Simulation summary

crystal	symmetry	case	theory	remark	result
Cu2MnSb	P4/mmm	-	DFT-r2SCAN	-	reflectance (450 nm) 51 %; reflectance (550 nm) 62 %; reflectance (633 nm) 55 %; reflectance (650 nm) 55 %
Ni (001) on top of AlF₃ (101̄0) (rhombohedral trifluoride structure)	-	-	r2SCAN+rVV10	this method failed a lab check: a work of adhesion's change between two substrates	work of separation 0.24 J/m²; work of adhesion (at most twice the metal's surface energy) 0.24 J/m²; contact angle 157 degrees
cubic LaTe (100)/hexagonal MoS₂ (0001)	-	-	r2SCAN+rVV10	this method failed a lab check: work of separation	work of separation 0.70 J/m²
2H-MoSe2	P63/mmc	N on Se's site	r2SCAN+rVV10 with HSE06 band edges	The perfect crystal gains by a distortion that a defect or a carrier set off in another calculation, so it is probably unstable at 0 K, and these numbers are for the undistorted form	transition level above valence band (0/-1) 0.39 eV; transition level below conduction band (0/-1) 1.08 eV
monoclinic lanthanum palladium germanide (La₃Pd₄Ge₂)	C2/m	-	DFT-r2SCAN	-	field gradient Vzz (Ge) -1.20 ×10²¹ V/m²; field gradient's asymmetry (Ge) 0.75; quadrupole coupling size (Ge) 5.69 MHz; highest NQR line (Ge) 0.903 MHz
D022 tantalum trialuminide	-	hole transport	r2SCAN+SOC	The undoped crystal's own electrons and holes change the coefficient by 10 μV/K or more up to 10²¹ per cm³ at 300 K, up to 10²¹ at 600 K and up to 10²¹ at 900 K, and the second set's often at heavier doping and lower temperature too. Those values, of which some even have their sign reversed, hang on the overlap, and on giving electrons and holes the same relaxation time. HSE06 gives these bands no gap	Seebeck coefficient at 600 K (doping 1e+18 per cm³) -7 μV/K; Seebeck coefficient at 600 K (doping 1e+19 per cm³) -6 μV/K; Seebeck coefficient at 600 K (doping 1e+20 per cm³) -1 μV/K; Seebeck coefficient at 600 K (doping 1e+21 per cm³) 43 μV/K
cubic NaSbSe₂	Fd3̄m	-	DFT-r2SCAN	-	formation energy -0.7 eV/atom
Co3O2(BO3)	Pbam	-	r2SCAN+U	-	energy above hull 27 meV/atom; density 5.36 g/cm³